r2SCAN+rVV10 run on Fm-3m InTe(100) on I4/mmm SnF4(001) finished: minimum atom–atom distance between film and substrate = 2.01 Å, interfacial dipole energy = -2.95 eV
r2SCAN+rVV10 run on I41/amd YSi2 (103) on top of I-42d AgGaSe2 (101) finished: minimum atom–atom distance between film and substrate = 2.37 Å, interfacial dipole energy = -0.469 eV
r2SCAN+rVV10 run on P6222 TaGe2(10-10) on I-42d CuAlTe2(110) finished: minimum atom–atom distance between film and substrate = 2.38 Å, interfacial dipole energy = -0.57 eV
r2SCAN+rVV10 run on Pm-3m CuAu3 (110) on top of Pnma Sr3GeO (100) finished: minimum atom–atom distance between film and substrate = 2.54 Å, interfacial dipole energy = 2.92 eV
r2SCAN+rVV10 run on P3221 SiO2 (01-11) on top of Fm-3m SrTe (100) finished: minimum atom–atom distance between film and substrate = 2.37 Å
r2SCAN+rVV10 run on Im-3m K(110) on F-43m GaP(110) finished: minimum atom–atom distance between film and substrate = 3.12 Å, interfacial dipole energy = -2.64 eV
r2SCAN+rVV10 run on R32 Ni3Se2(01-12) on R-3m B(11-20) finished: minimum atom–atom distance between film and substrate = 1.98 Å, interfacial dipole energy = 0.68 eV
r2SCAN+rVV10 run on F-43m ZnSe (100) on top of I-42d ZnSnAs2 (100), lattice match 3 finished: d_min across the interface = 2.40 Å